Ag2TeO3 [P21/c], (100) surface by band alignment (HSE06, as a correction to r2SCAN+rVV10) => HSE06 minimum band offset relative to rutile TiO2 -2.42 eV, hole barrier Φh from rutile TiO2 at the HSE06 level -2.42 eV, HSE06 electron injection barrier from rutile TiO2 at the most stable facet 2.24 eV